compound; functional; result
R-3 CaPtF6(01-12) on P21/c SrBiO3(011); r²SCAN+rVV10; "work per unit area to separate the interface into two free surfaces 0.48 J/m2; smallest cross-interface atomic separation 2.63 Å; interfacial dipole 2.18 eV"
Ga2AsP(100) [zincblende (110)]/CuInSe2(110); r²SCAN+rVV10; "reversible work per unit area to separate the interface into two free surfaces 1.46 J/m2; min. cross-interface atomic distance 2.23 Å; interfacial dipole 0.01 eV"